tetragonal Sn4Ag (P4/nbm, #125) by r²SCAN => real part of the dielectric constant at a wavelength of 633 nm -25, imaginary part of the dielectric function at 633 nm 24
Ba2Pd4Sn3Ge (P-4m2) by r²SCAN => real part of the dielectric constant at a wavelength of 633 nm -9.5, imaginary part of the dielectric function at 633 nm 10
tetragonal ZnLa2 (I4/mmm, #139) by r²SCAN => real part of the dielectric constant at a wavelength of 633 nm -5.0, imaginary part of the dielectric function at 633 nm 25
orthorhombic Ag5Mg3 (Cmmm, #65) by r²SCAN => real part of the dielectric constant at a wavelength of 633 nm -12, imaginary part of the dielectric function at 633 nm 5.9
Ca5Au4Zn (P4/mmm) by r²SCAN => real part of the dielectric constant at a wavelength of 633 nm -5.8, imaginary part of the dielectric function at 633 nm 3.6
monoclinic Ga2IrLa2 (C2/m, #12) by r²SCAN => real part of the dielectric constant at a wavelength of 633 nm 0.69, imaginary part of the dielectric function at 633 nm 18
YMgAl4 (Immm) by r²SCAN => real part of the dielectric constant at a wavelength of 633 nm -8.1, imaginary part of the dielectric function at 633 nm 38
CePt2B (P6222) by r²SCAN => real part of the dielectric constant at a wavelength of 633 nm 1.7, imaginary part of the dielectric function at 633 nm 16